First-principles data

compound; symmetry; theory; remark; result
IrN2SnSr2; No. 47; SCAN+rVV10; -; "volume of the unit cell 116.3 Å³; number of atoms in the cell 6"
Ag3Mn3VS8; R-3m; r2SCAN meta-GGA; -; "unit cell volume (hexagonal axes) 819.3 Å³; number of atoms in the cell 45"
In2Al5P4As3; R3m; GAM; -; volume of the unit cell (hexagonal axes, Z = 3) 986.7 Å³
Bi2OZn4; No. 139; MACE-MPA-0 (machine-learned potential); -; "unit-cell volume 273.0 Å³; number of atoms in the cell 14"
AlCu7Ge3Mn4PbSe16; No. 1; r2SCAN meta-GGA; -; volume of the conventional unit cell (Z = 1) 742.1 Å³
CrNbP; No. 62; r2SCAN meta-GGA; -; "unit cell volume 163.7 Å³; number of atoms in the cell 12"
FeRuZn6; No. 63; PET-OMat-S (machine-learned potential); not the ground state; unit cell volume (Z = 4) 441.3 Å³
Al4CdP4Se; No. 160; BEEF-vdW; -; "unit cell volume (hexagonal axes) 669.1 Å³; number of formula units Z 3"
wurtzite HgTe; P63mc; r2SCAN meta-GGA; -; "unit cell volume 142.4 Å³; number of atoms in the cell 4; volume per atom 35.61 Å³"
Ca2Ge4MnPt3; No. 115; r2SCAN meta-GGA; -; "unit-cell volume 188.0 Å³; number of formula units Z 1"
CaFe2O6; No. 162; r2SCAN meta-GGA; -; "cell volume 101.8 Å³; number of atoms in the cell 9; volume per atom 11.31 Å³"
O2PbSn; No. 74; rev-vdW-DF2; -; cell volume V (16 atoms) 308.2 Å³